{"compound": "CdSe (110) (F-43m)/MnO₂ (110) (P4₂/mnm) interface", "method": "r²SCAN+rVV10", "ideal work of separation [J/m2]": 1.15, "closest atomic contact across the interface [Å]": 2.20, "dipole potential step across the interface [eV]": -1.31}